Simulation summary

PET-OMat-S (machine-learned potential) predicts that Pb3SSe2 in C2/c has a unit cell volume of 696.9 Å³ and a number of atoms in the cell of 24.
DFT (PBEsol) predicts that Pb2HgS3 in Immm has a unit cell volume of 286.6 Å³ and a number of atoms in the cell of 12.
r2SCAN meta-GGA gives MgZn3SeTe3 in R3m a unit cell volume (hexagonal axes) of 674.5 Å³ and a number of formula units Z of 3.
HSE06 hybrid DFT gives Bi2HfTiO7 in Imma a unit cell volume of 576.4 Å³ and a number of atoms in the cell of 44.
r²SCAN+rVV10 predicts that Tl2TiO3 in Pnma has a unit cell volume (Z = 4) of 446.9 Å³.
DFT (PBEsol) gives scheelite-type LuVO4 in I41/a a unit cell volume of 269.8 Å³, a number of atoms in the cell of 24 and a volume per atom of 11.24 Å³.
r2SCAN meta-GGA predicts that PdBi in P63/mmc has a unit cell volume of 90.65 Å³ and a number of atoms in the cell of 4.
r²SCAN+rVV10 gives Li3LaAs2 in P-3m1 a unit cell volume of 114.4 Å³ and a number of formula units Z of 1.
AM05 gives HgZn2S3 in P3m1 a unit cell volume of 130.9 Å³ and a number of formula units Z of 1.
r2SCAN meta-GGA predicts that DyPtGe2 in Immm has a unit cell volume (32 atoms) of 614.7 Å³.
r2SCAN meta-GGA predicts that Sr2CaB2N4 in R-3m has a unit cell volume (hexagonal axes, Z = 9) of 1249 Å³.
DFT-LDA gives Pb2GaNbO6 in I4/m a unit cell volume of 242.0 Å³ and a number of formula units Z of 2.
SevenNet-l3i5 (machine-learned potential) gives BeZnHgTe3 in Cc a unit cell volume (Z = 4) of 705.4 Å³.
MACE-MPA-0 (machine-learned potential) gives RbKAg8Te3Se3 in Pmm2 a unit cell volume of 433.3 Å³ and a number of atoms in the cell of 16.
PET-MAD-S 1.6 (machine-learned potential) gives chalcopyrite cadmium germanium phosphide a unit cell volume of 360.0 Å³ and a number of atoms in the cell of 16.
rev-vdW-DF2 gives SnReS2Te2 in P3m1 a unit cell volume (Z = 1) of 139.3 Å³.
r2SCAN meta-GGA gives Nb5MnPt4 in P4/mmm a unit cell volume of 158.7 Å³ and a number of formula units Z of 1.
DFT (PBEsol) gives RhNiCu4 in P4/mmm a unit cell volume of 69.66 Å³ and a number of atoms in the cell of 6.
PET-OMAD-S (machine-learned potential) gives ZrNbSb in I4/mmm a unit cell volume of 245.3 Å³ and a number of atoms in the cell of 12.
HSE06 hybrid DFT gives HfZrN in Cmmm a unit cell volume of 187.9 Å³ and a number of formula units Z of 4.
PET-OMat-S (machine-learned potential) predicts that Fe3Co4Sn2 in P-3m1 has a unit cell volume of 119.2 Å³, a number of atoms in the cell of 9 and a volume per atom of 13.24 Å³.
optB86b-vdW gives Si2S in Cmcm a unit cell volume of 255.4 Å³ and a number of formula units Z of 4.
r²SCAN+rVV10 gives Cs2InAlCl6 in Fm-3m a unit cell volume of 1196 Å³, a number of formula units Z of 4 and a volume per atom of 29.90 Å³.
DFT (PBEsol) gives Ag8Cd in I4/mmm a unit cell volume (Z = 2) of 304.9 Å³.
revPBE+D3 predicts that KInS2 in C2/c has a unit cell volume of 1775 Å³ and a number of atoms in the cell of 64.
r²SCAN+U predicts that GaTi3O6 in P63/mcm has a unit cell volume of 291.4 Å³ and a number of formula units Z of 2.
MACE-MPA-0+D3(BJ) (machine-learned potential) predicts that InAlTe3 in C2/m has a unit cell volume of 635.1 Å³, a number of formula units Z of 4 and a volume per atom of 31.75 Å³.
r²SCAN+rVV10 predicts that KTl2NdI6 in R3 has a unit cell volume (hexagonal axes) of 1388 Å³ and a number of atoms in the cell of 30.
r2SCAN meta-GGA predicts that Y2Pd4CuP3 in P-4m2 has a unit cell volume (10 atoms) of 167.4 Å³ and a volume per atom of 16.74 Å³.
r²SCAN+rVV10 gives LiI in P63mc a unit cell volume (Z = 2) of 128.3 Å³.
r2SCAN meta-GGA gives Li2AgGa3 in I41/amd a unit cell volume (24 atoms) of 380.4 Å³.
HSE06 hybrid DFT gives La2FeZnO6 in R-3 a unit cell volume (hexagonal axes, 30 atoms) of 348.2 Å³.